DFT results

- K3Os2P3 (P21/m): r2SCAN colour CIELAB (L*) 58, colour CIELAB (a*) 2, colour CIELAB (b*) -2, colour CIELAB (C*) 2